{"formula": "TaPd6Sb", "sg": "P4/mmm", "xc": "PBEsol", "ΔH_f [eV per atom]": -0.4}
{"formula": "dirubidium tetrachlorochromate", "sg": "Cmce", "xc": "HSE06", "calculated E_gap [eV]": 2.9}
{"formula": "orthorhombic silicon diphosphide", "sg": "Pbam", "case": "germanium-for-phosphorus substitution (Ge_{P}), 4h position, fractional coordinates 0.11, 0.61, 0.5, optimal growth conditions for forming this defect", "xc": "r2SCAN+rVV10 with HSE06 band edges", "remark": "further charges may be stable", "defect formation enthalpy with the Fermi energy at midgap [eV]": 0.77}
{"formula": "Al5 Mn1", "sg": "P6̄2m", "xc": "PBEsol", "unit-cell parameter a [Å]": 4.667, "lattice constant c [Å]": 4.487, "mass density [g/cm^3]": 3.724, "average nearest-neighbor distance [Å]": 2.621}
{"formula": "antiperovskite Ca₃AuN", "case": "+2.4% axial strain in the [001] direction", "xc": "optB88-vdW", "softest optical mode frequency at q = 0 (negative if unstable) [cm⁻¹]": 63.57}
{"formula": "Al1 Mn4 Ta1", "sg": "F4̄3m", "xc": "r2SCAN", "imaginary part of the interband dielectric function at 3 eV": 18, "imaginary part of the interband dielectric function at 5 eV": 9.4}
{"formula": "IGZO", "sg": "P2/m", "case": "vacancy-gallium pair (Va_{O}–Ga_{Zn}), alloy with ordered site occupancy", "xc": "HSE06", "net spin magnetic moment m_s at defect charge +3 [μB]": 0, "net spin magnetic moment m_s at defect charge +1 [μB]": 0}
{"formula": "RbHoSe4", "sg": "P4/nbm", "xc": "r2SCAN+rVV10", "shortest Se–Se distance [Å]": 2.40, "shortest Ho–Se bond length [Å]": 2.95, "shortest Rb–Se bond length [Å]": 3.51}
{"formula": "Au6 Lu1 Y1", "sg": "Pmm2", "case": "-0.75% axial strain in the [001] direction", "xc": "r2SCAN+SOC", "mean density of states in a window of roughly ±0.2 eV centred on E_F [states/eV per atom]": 0.331, "strain energy [meV per atom]": 0.346, "σ_uniaxial (tensile > 0) [GPa]": -0.826}
{"formula": "Al5 Fe6 V1", "sg": "P2/m", "xc": "r2SCAN", "remark": "metallic, and in good metals electrons carry most of the heat", "ratio of bulk to shear moduli (K/G)": 1.12, "P-wave velocity V_P [km/s]": 6.51, "shear sound velocity [km/s]": 4.16, "mean acoustic wave velocity [km/s]": 4.57, "Debye temperature T_D [K]": 591, "minimum lattice thermal conductivity κ_min [W/m·K]": 1.6}
{"formula": "Hf2 Pt2 Y1", "sg": "I4/mmm", "xc": "r2SCAN", "bandwidth of hyperbolic dispersion [eV]": 0.00, "⟨ε_2^inter⟩ (800–2500 nm)": 24}
{"formula": "Al7 Se10", "sg": "R32", "xc": "r2SCAN+rVV10", "ΔH_f [eV per atom]": -1.0}
{"formula": "I6 Mg2 Sr1", "sg": "C2/m", "xc": "r2SCAN+rVV10", "hull distance [meV per atom]": 31, "cohesive energy E_c [eV per atom]": 3.02, "mass density [g/cm^3]": 4.33, "formation energy with SOC [eV per atom]": -1.414}
{"formula": "LaTiPt2Ga", "sg": "I-4m2", "xc": "PBEsol+DMFT", "largest screened d-shell local moment in the paramagnetic phase [μB]": 0.226, "largest equal-time local magnetic moment of any d shell [μB]": 1.614, "quasiparticle mass renormalisation": 1.111}
{"formula": "F6 In1 Li1 W1", "sg": "C2/c", "xc": "r2SCAN+U shifted to the HSE06 gap", "RI (long-wavelength limit)": 1.69, "high-frequency dielectric constant": 2.85, "index of refraction n for 589 nm light": 1.78, "birefringence Δn at long wavelengths": 0.042, "birefringence at a wavelength of 589 nm": 0.123, "photon energy at which the direct absorption coefficient reaches 1 μm⁻¹ [eV]": 2.17}
{"formula": "B2 Eu1 Ir2 La1 N2", "sg": "P4mm", "xc": "r2SCAN", "ΔH_f [eV per atom]": -1.2}
{"formula": "Cl2 K5 Nb1 O4", "sg": "Amm2", "xc": "HSE06", "calculated E_gap [eV]": 5.3}
{"formula": "Cr1 O6 Pa1 Si1", "sg": "P3̄1c", "xc": "r2SCAN+U", "V_zz at the Cr nucleus [×10²¹ V/m²]": 0.66, "quadrupole asymmetry parameter for chromium": 0.00, "Cr quadrupolar coupling constant C_Q (absolute value) [MHz]": 2.39, "highest pure quadrupole resonance frequency of chromium [MHz]": 1.20, "V_zz at the Si nucleus [×10²¹ V/m²]": 0.011, "quadrupole asymmetry parameter for silicon": 0.00}
{"formula": "Cl1 La1 Se1", "sg": "Pnma", "xc": "r2SCAN and r2SCAN+rVV10", "high-frequency dielectric constant": 6.34, "ionic dielectric constant": 11.1, "RI": 2.52, "refractive index anisotropy (Δn)": 0.079, "reflectance R (hν < E_g)": 0.186, "optical polarizability [Å³ per formula unit]": 11.5}
{"formula": "As1 La6 P2 Sb3", "sg": "C2/m", "xc": "r2SCAN+rVV10", "wavelength of the dip in reflectivity [nm]": 560, "dip reflectivity R_dip [%]": 30}
{"formula": "ordered Zr₀.₅Ti₀.₅Te₂", "sg": "P2/m", "case": "-1% axial strain in the [001] direction", "xc": "LDA", "calculated E_gap [eV]": 0.0}
{"formula": "S3 Sn1 Ti1(101) slab", "sg": "Pnma", "case": "Sn-terminated, with S and S beneath, from the bulk band edges", "xc": "HSE06", "E_vac − E_CBM [eV]": 4.1}
{"formula": "Rh1 Ti1 Zn1", "sg": "P3̄m1", "xc": "r2SCAN", "cell volume per atom [Å3/atom]": 14}
{"formula": "Al3 Cu1 Rh4", "sg": "Pmmm", "xc": "r2SCAN", "average net Bader charge per Rh atom [e]": -1.61, "average net Bader charge per Cu atom [e]": 0.18, "average net Bader charge per Al atom [e]": 2.08}